compound	space group	theory	strongest infrared line [cm-1]	strongest infrared line's intensity [km/mol]	total infrared intensity [km/mol]	highest polar longitudinal frequency [cm-1]	experimental value
Ca$_4$Ru$_6$O$_{19}$	I23, #197	r2SCAN and HSE06	498	14009	43199	708	-
Ca$_2$CoHfO$_6$	P2$_1$/c, #14	r2SCAN+U and PBEsol+U	549	2051	12503	702	-
Ga$_3$AlO$_6$	R-3, #148	r²SCAN	507	2690	7507	759	-
Ca$_2$ThSi$_8$O$_{20}$	I422, #97	r²SCAN	1048	4667	26570	1297	-
Cu$_2$Ga$_2$TeS$_3$	C2, #5	r²SCAN	336	429	1898	363	-
AgBi$_3$S$_5$	C2/m, #12	r²SCAN	68	1772	7889	309	-
ZnCo(PO$_4$)(OH)	P-1, #2	r2SCAN+U and HSE06	3590	882	5829	3612	-
LiCrS$_2$	P-3m1, #164	r2SCAN and PBEsol+U	317	1023	1832	424	-
Cs$_3$SiF$_7$	P4/mbm, #127	r²SCAN	706	1160	2739	765	-
La$_2$MgTiO$_6$ (lanthanum magnesium titanate)	R-3, #148	r²SCAN	344	4541	11301	697	-
YP3O9	Cc	r²SCAN	1082	1503	11058	1327	-
Bi$_2$OSe$_2$	P4/nmm, #129	r2SCAN+rVV10 and r2SCAN	81	1850	5454	480	-
SrCo$_2$F$_6$	P-31m, #162	r2SCAN+U and HSE06	357	1105	1891	486	-
CoSbS (cobalt antimony sulfide)	P2$_1$3, #198	r²SCAN	219	619	979	355	-
Nd$_4$B$_4$O$_{11}$F$_2$	C2/c, #15	r²SCAN	1266	2929	17857	1392	-
Ba2Ca(BO3)2	C2/m	r²SCAN	1228	2534	8080	1332	-
BaSr$_2$O$_3$	Immm, #71	r²SCAN	181	930	4046	455	-
SrLa2S2F4	I4/mmm	r²SCAN	190	1822	3402	393	-
K$_2$Ga$_2$O(BO$_3$)$_2$	P321, #150	r²SCAN	1255	4959	8336	1371	-
Ca$_6$HfO$_8$	Fm-3m, #225	r²SCAN	291	6552	10553	588	-
Cd$_2$TeSe	P3m1, #156	r2SCAN+rVV10 and r2SCAN	157	182	555	196	CdSe0.5Te0.5 (alloy, wurtzite, P63mc): zone-centre LO phonon 194 cm⁻¹ (single crystal, 300 K, CdSe-like mode, average of A1 and E1, far-infrared reflectivity)
CaB3O3(OH)5·H2O	P-1	r2SCAN+rVV10 and r2SCAN	3483	3287	18513	3749	-
BiSc$_2$SbO$_8$	Cmmm, #65	r²SCAN	381	3982	11871	768	-
CaV$_2$O$_4$	C222$_1$, #20	r2SCAN+U and HSE06	389	1529	6432	724	-
La$_2$HfN$_2$S$_2$	I4/mmm, #139	r²SCAN	47	4975	11879	663	-
KPb$_2$(CO$_3$)$_2$F	P6$_3$/mmc, #194	r2SCAN+rVV10 and r2SCAN	1442	5057	7864	1511	-
Sr2Cu2TeSF2	P4mm	r²SCAN	233	538	2037	377	-
WMo3Se8	P-6m2	r2SCAN+rVV10 and r2SCAN	287	254	316	355	-
ZnRh$_2$Se$_4$	Fd-3m, #227	r²SCAN	271	100	262	272	-
BaSc$_2$F$_8$	C2/m, #12	r²SCAN	298	888	4290	546	-
BaAu2SiSe4	I222	r2SCAN+rVV10 and r2SCAN	382	489	1312	421	-
La$_2$CuRuO$_6$	C2/m, #12	PBEsol+U	363	1626	9445	662	-